r2SCAN with HSE06 band edges predicts that the interface between ScRh and N-terminated diamond(100) (remark: this method failed its lab check) has an electron barrier height of 3.33 eV and a hole barrier height of 1.97 eV.

r2SCAN with HSE06 band edges predicts that the interface between TiSi2 and Si(111), with segregated Y (remark: this method failed its lab check) has an electron barrier height of 0.34 eV and a hole barrier height of 0.78 eV.

r2SCAN+rVV10 with HSE06 band edges gives a Nb(110) [Im-3m]/Na2O(111) [Fm-3m] Schottky contact (remark: this method failed a lab check: a barrier's change between two metals on one substrate) an electron barrier height of 2.36 eV and a hole barrier height of 1.23 eV.

r2SCAN+rVV10 with HSE06 band edges gives a Nb(110) [Im-3m]/4H SiC(10-10) Schottky contact (remark: this method failed a lab check: a barrier's change between two metals on one substrate) an electron barrier height of 1.63 eV and a hole barrier height of 1.51 eV.